First-principles data

NpSO5, ultrathin sheet by PBEsol -> mean in-plane stiffness (2D Young's modulus) 41.55 N/m, largest local spin magnetic moment μ_spin 0.766 μB